Calculated properties

Within r2SCAN+rVV10 with HSE06 band edges, Se on the Zn site in ordered Cd₀.₅Zn₀.₅Se (P4̄m2) (remark: further charges may be stable) is found to have a (+2/+1) thermodynamic transition level above the valence band edge of 0.04 eV, a (+2/+1) thermodynamic transition level below the conduction band edge of 1.80 eV, a (+1/0) thermodynamic transition level above the valence band edge of 0.45 eV, a donor ionization energy (+1/0) of 1.39 eV, a (0/-2) thermodynamic transition level above the valence band edge of 1.48 eV and a (0/-2) thermodynamic transition level below the conduction band edge of 0.36 eV.
CuMg(SO₄)₂ (P2₁/c) was studied in r2SCAN meta-GGA, where its second-order elastic constant C46 equals -0.7 GPa.
Sr₂IrCd (Cm) (+2.25% biaxial (001) strain at constant perpendicular cell length) was studied in HSE06 hybrid DFT, where its lowest optical-branch frequency at the BZ center (negative for an imaginary mode) equals 73.83 cm⁻¹.
Within r2SCAN+U+rVV10 shifted to the HSE06 gap, WBr3Cl (P-1) is found to have an index of refraction at 36° to the b-axis for a wavelength of 589 nm of 2.18, a refractive index for 589 nm light polarised at an angle of 20° to the a-axis of 2.56 and a refractive index at 589 nm at 24° to the c axis of 2.94.
Within r2SCAN+rVV10, K₃YPu₂Te₆ (C2/m) is found to have an electric field gradient (EFG) V_zz at yttrium nuclei of 0.29 ×10²¹ V/m² and a η of the EFG at Y of 0.04.
SrMgZn₂Al₂ (P3̄m1) was studied in r2SCAN meta-GGA, where its Sr 4d contribution to N(E_F) in states per eV per Sr atom equals 0.61, its Zn 3d contribution to N(E_F) in states per eV per Zn atom equals 0.011 and its Al 3p contribution to N(E_F) in states per eV per Al atom equals 0.47.
Within r2SCAN+rVV10 with HSE06 band edges, P4/mmm FePt(100) on Pnma GdGaO3(100), fit 3 (remark: this method failed a lab check: a barrier's change between two metals on one substrate; 4f levels left out) is found to have a Schottky barrier height for electrons of 2.29 eV and a Schottky barrier height for holes of 3.53 eV.
CaAuGa3 (I4mm) was studied in r2SCAN meta-GGA (remark: metallic, and in good metals electrons carry most of the heat), where its B/G ratio equals 2.56, its longitudinal wave speed c_L equals 3.87 km/s, its transverse elastic wave velocity v_t equals 1.96 km/s, its average acoustic velocity equals 2.20 km/s, its Debye temperature T_D equals 242 K and its theoretical minimum κ_L equals 0.59 W/m·K.
Within r2SCAN+rVV10, C₁₂H₂₂Br₂MgN₁₀O₆ (P1̄) is found to have a splitting of the top two valence bands of 0.00 eV.
Within r2SCAN-L, ZrNi₂SiGe (P4/mmm) (superlattice with a 2 + 2 repeat) is found to have a density of states N(E) averaged over approximately E_F ± 0.4 eV of 0.630 states/eV per atom.
Ta₃V₂Mo₃ (Immm) was studied in r2SCAN meta-GGA, where its N(E_F) with SOC equals 0.80 per eV per atom.
Within r2SCAN meta-GGA, Mg₅SnSe₄Te₂ (Pmm2) is found to have an E_form of -0.85 eV atom⁻¹.